Simulation summary

Q: What does r²SCAN give for huntite-type Al3B4LuO12?
A: The electric field gradient Vzz at Lu is -10.7 ×10²¹ V/m², the EFG asymmetry (Lu) is 0.00, the abs(CQ) for Lu is 904 MHz, the highest-frequency Lu NQR line is 194 MHz, the electric field gradient Vzz at Al is -0.36 ×10²¹ V/m² and the EFG asymmetry (Al) is 0.11.

Q: What does r²SCAN+rVV10 give for AsSb (space group No. 12)?
A: The electric field gradient Vzz at Sb is -17.4 ×10²¹ V/m², the EFG asymmetry (Sb) is 0.19, the abs(CQ) for Sb is 228 MHz, the highest-frequency Sb NQR line is 67.9 MHz, the electric field gradient Vzz at As is -9.03 ×10²¹ V/m² and the EFG asymmetry (As) is 0.51.

Q: What does r²SCAN give for Cu2Ga4La3 (space group No. 12)?
A: The electric field gradient Vzz at Cu is 3.70 ×10²¹ V/m², the EFG asymmetry (Cu) is 0.07, the abs(CQ) for Cu is 19.7 MHz and the highest-frequency Cu NQR line is 9.86 MHz.

Q: What does r²SCAN+U+rVV10 give for Cs3I8Mn2Rb (space group No. 164)?
A: The electric field gradient Vzz at Rb is -2.07 ×10²¹ V/m², the EFG asymmetry (Rb) is 0.00, the abs(CQ) for Rb is 6.67 MHz, the highest-frequency Rb NQR line is 3.33 MHz, the electric field gradient Vzz at Mn is -2.84 ×10²¹ V/m² and the EFG asymmetry (Mn) is 0.00.

Task: estimate the r²SCAN+rVV10 result for C5H10ClN3 (space group No. 19).
Answer: electric field gradient Vzz at Cl -2.30 ×10²¹ V/m², EFG asymmetry (Cl) 0.70, abs(CQ) for Cl 4.54 MHz and highest-frequency Cl NQR line 2.45 MHz

Q: What does r²SCAN give for F6K3Rh (space group No. 12)?
A: The electric field gradient Vzz at Rh is 0.39 ×10²¹ V/m² and the EFG asymmetry (Rh) is 0.10.

Task: estimate the r²SCAN+rVV10 result for C8H3ClN4S4 (space group No. 14).
Answer: electric field gradient Vzz at Cl 35.8 ×10²¹ V/m², EFG asymmetry (Cl) 0.20, abs(CQ) for Cl 70.7 MHz and highest-frequency Cl NQR line 35.6 MHz

Task: estimate the r²SCAN result for FeMnY (space group No. 74).
Answer: electric field gradient Vzz at Fe -2.43 ×10²¹ V/m² and EFG asymmetry (Fe) 0.10

Task: estimate the r²SCAN result for B12EuNa (space group No. 225).
Answer: electric field gradient Vzz at Na 0.01 ×10²¹ V/m², electric field gradient Vzz at Eu -0.48 ×10²¹ V/m², EFG asymmetry (Eu) 0.00, abs(CQ) for Eu 10.4 MHz, highest-frequency Eu NQR line 3.13 MHz and electric field gradient Vzz at B -1.44 ×10²¹ V/m²

Task: estimate the r²SCAN result for Si4VW (space group No. 12).
Answer: electric field gradient Vzz at V -2.44 ×10²¹ V/m², EFG asymmetry (V) 0.13, abs(CQ) for V 3.07 MHz, highest-frequency V NQR line 0.657 MHz, electric field gradient Vzz at W -15.2 ×10²¹ V/m² and EFG asymmetry (W) 0.14

Q: What does r²SCAN+rVV10 give for Ba3BiN2 (space group No. 63)?
A: The electric field gradient Vzz at Bi is 9.35 ×10²¹ V/m², the EFG asymmetry (Bi) is 0.20, the abs(CQ) for Bi is 95.4 MHz, the highest-frequency Bi NQR line is 15.9 MHz, the electric field gradient Vzz at N is -3.91 ×10²¹ V/m² and the EFG asymmetry (N) is 0.68.

Q: What does r²SCAN give for LaCu4P2 (space group R-3m)?
A: The electric field gradient Vzz at La is -2.52 ×10²¹ V/m², the EFG asymmetry (La) is 0.00, the abs(CQ) for La is 12.6 MHz, the highest-frequency La NQR line is 2.69 MHz, the electric field gradient Vzz at P is 0.08 ×10²¹ V/m² and the EFG asymmetry (P) is 0.00.